Computed values

Compound & Space group & Case & Method & Remark & Energy of formation [eV/atom] \\
\hline
trigonal CaMg$_{2}$Bi$_{2}$ & P$\bar{3}$m1 & - & r2SCAN & - & -0.70 \\
tetragonal Ni$_{7}$GaP$_{2}$ & I4/mmm & - & r2SCAN & - & -0.46 \\
GdV$_{0.75}$Fe$_{0.25}$O$_{3}$ & Pnma & random mixed crystal & r2SCAN+U & - & -3.13 \\
monoclinic MnTaSe$_{4}$ & P2/m & - & r2SCAN+rVV10 & - & -0.79 \\
Li2AgIn & F-43m & - & vdW-DF-cx & - & -0.28 \\
Lu3Sb2S & P-3m1 & - & MACE-MPA-0 (machine-learned potential) & - & -1.26 \\
La2MnCoSi6 & Amm2 & - & BLYP & doubtful: it includes the strain energy of another functional's geometry & -0.37 \\
RePd5Si & P4/mmm & - & PBEsol & - & -0.15 \\